Simulation summary

| Formula | Symmetry | Functional | g(E_F) [per eV per atom] |
|---|---|---|---|
| V5Ti | P-1 | r2SCAN | 1.01 |
| Sc5ZnIn3 | P63/mcm | r2SCAN | 0.78 |
| CoFeV6 | I4/mmm | r2SCAN | 0.61 |
| Pu2CeNaS4 | P2/m | r2SCAN | 0.45 |
| In2Zn2LaCa2 | R-3m | r2SCAN | 0.37 |
| RuNiMg2As2 | Ibam | r2SCAN | 0.52 |
| MoNb2Ba3O9 | P-3m1 | r²SCAN+U | 0.15 |
| Ca3IrGe3 | Cmcm | r2SCAN | 0.42 |
| Os4Nd3Ge13 | Pm-3n | r2SCAN | 0.42 |
| IrNi3Co2 | Cmmm | r2SCAN | 0.58 |
| Y2CaSb2 | P4/mbm | r²SCAN+rVV10 | 0.25 |
| Rh2La3CaSi6 | P6/mmm | r2SCAN | 0.33 |
| Ca2PdP3 | P21/c | r2SCAN | 0.36 |
| Rh3MnMg2 | Cmmm | r2SCAN | 0.47 |
| AuCeSb2 | P4/nmm | r²SCAN+rVV10 | 0.47 |
| CaYRh6B4 | Pmmm | r2SCAN | 0.36 |
| SnMg14Si | P-6m2 | r2SCAN | 0.41 |
| Sn5Pd3Y2 | Cmc21 | r2SCAN | 0.42 |
| Al3GaY2 | Pmm2 | r2SCAN | 0.38 |
| La4Bi3As | Cmmm | r²SCAN+rVV10 | 0.079 |
| Hf3Si | Pm-3n | r2SCAN | 1.09 |
| ZnPt2Mg | Cmmm | r2SCAN | 0.21 |
| Au3Y2Ca2 | R-3m | r2SCAN | 0.71 |
| PtY4Te3 | Cmmm | r²SCAN+rVV10 | 0.53 |
| BiSb2Se4 | Cmcm | r²SCAN+rVV10 | 0.45 |
| Cu5Ni | Cm | r2SCAN | 0.45 |
| InPtEr | P-62m | r2SCAN | 0.76 |
| GaZn11Ca | C2/m | r2SCAN | 0.20 |
| Cd3KCs4F12 | Im-3m | r2SCAN | 0.31 |
| Zn3AuAg | Cmcm | r2SCAN | 0.26 |
| SnRh2Si | Pmmn | r2SCAN | 0.29 |
| AuPd4Se8 | F-43m | r2SCAN | 0.45 |